Computed values

PaIr2BeB (I4mm) | r2SCAN | volume of the unit cell: 140.8 Å³ | number of atoms in the cell: 10 | volume per atom: 14.08 Å³
Nb3MoWAl (Cm) | HSE12s | volume of the conventional unit cell: 200.8 Å³ | number of atoms in the cell: 12 | volume per atom: 16.73 Å³
PdClF (I41) | r²SCAN+rVV10 | cell volume (24 atoms): 429.8 Å³
La2Fe3AuSi4 (P-4m2) | LDA (remark: not the ground state) | volume of the unit cell (10 atoms): 161.4 Å³